SrAg2Te2 (space group Pnma) by r2SCAN+rVV10 -> hull distance 44 meV per atom, cohesive energy per atom 3.48 eV per atom, mass density 6.55 g/cm^3, formation energy with SOC -0.814 eV per atom
HgTlBr$_{5}$ (space group No. 15) by r2SCAN+rVV10 -> hull distance 94 meV per atom, cohesive energy per atom 1.97 eV per atom, mass density 5.53 g/cm^3, formation energy with SOC -0.458 eV per atom
Tl2BiAsTe4 (space group P2/m) by r2SCAN+rVV10 -> hull distance 27 meV per atom, cohesive energy per atom 2.76 eV per atom, mass density 7.67 g/cm^3, formation energy with SOC -0.163 eV per atom
TcCuCsBr$_{6}$ (space group No. 149) by r2SCAN+rVV10 -> hull distance 92 meV per atom, cohesive energy per atom 3.10 eV per atom, mass density 4.14 g/cm^3
Ba2FeMoO6 (space group Immm) by r2SCAN+U -> hull distance 0.0 meV per atom, mass density 6.44 g/cm^3
Pb$_{8}$O$_{13}$As$_{2}$ (space group No. 12) by DFT (r2SCAN) -> hull distance 0.0 meV per atom, cohesive energy per atom 4.22 eV per atom, mass density 8.04 g/cm^3, formation energy with SOC -1.289 eV per atom
β-SbBr$_{3}$ by r2SCAN+rVV10 -> hull distance 6 meV per atom, cohesive energy per atom 2.47 eV per atom, mass density 4.52 g/cm^3, formation energy with SOC -0.656 eV per atom; vs experiment: SbBr3 (orthorhombic): formation enthalpy -0.6721 eV/atom (298 K); SbBr3 (phase not stated): cohesive energy 2.25 eV per atom (heats of formation), density 4.3 g/cm³ (298 K)
CaBi2Ta2O9 (space group C2/m) by DFT (r2SCAN) -> hull distance 44 meV per atom, cohesive energy per atom 6.00 eV per atom, mass density 8.34 g/cm^3, formation energy with SOC -2.496 eV per atom
CsMoAs$_{2}$O$_{8}$ (space group No. 2) by r2SCAN+U -> hull distance 39 meV per atom, mass density 4.04 g/cm^3
CdCu$_{2}$B$_{2}$O$_{6}$ (space group No. 14) by r2SCAN+U -> hull distance 18 meV per atom, mass density 4.91 g/cm^3
AuK$_{5}$O$_{2}$ (space group No. 63) by r2SCAN+rVV10 -> hull distance 85 meV per atom, cohesive energy per atom 2.66 eV per atom, mass density 3.17 g/cm^3, formation energy with SOC -0.877 eV per atom
UPa$_{2}$Cs$_{3}$As$_{6}$ (space group No. 12) by r2SCAN+rVV10 -> hull distance 23 meV per atom, cohesive energy per atom 4.30 eV per atom, mass density 6.55 g/cm^3, formation energy with SOC -0.950 eV per atom